{"compound": "monoclinic C6H2NF5", "space_group": "Cc", "method": "r2SCAN+rVV10", "hole eff. mass (3° from [101]) [m_e]": 3.0, "hole effective mass along the b axis [m_e]": 13, "hole eff. mass (16° from [10−1]) [m_e]": 35}